NiCuAg (No. 63) by PBE (remark: doubtful: it includes the strain energy of another functional's geometry) → energy relative to the composition-weighted average of NiCu2 and NiAg2 in their I4/mmm forms 53.93 meV/atom